Simulation summary

- rhombohedral Y₄Zn₃Ga in R-3m, #166: SevenNet-0 (machine-learned potential) conventional cell volume (hexagonal axes) 551.5 Å³, number of formula units Z 3, volume per atom 22.98 Å³